Computed values

## Zr5Sn (Cmmm)
SOGGA11 results
volume: 23.2 Å^3/atom

## Cmc21 Si2N2O(010) on Fd-3m Si(111)
r2SCAN+rVV10 results
smallest cross-interface atomic separation: 1.77 Å